Calculated properties

r2SCAN meta-GGA run on LaNiCuSi2 (P4/nmm) finished: first-neighbor distance r(Ni–Si) = 2.35 Å, first-neighbor distance r(Cu–Si) = 2.45 Å, first-neighbor distance r(La–Si) = 3.13 Å